cubic PtFe3H in Pm-3m, #221; r2SCAN meta-GGA; unit cell volume 53.65 Å³; number of formula units Z 1
rhombohedral SiB6 in R-3m, #166; r2SCAN meta-GGA; unit cell volume (hexagonal axes) 388.5 Å³; number of formula units Z 6; volume per atom 9.250 Å³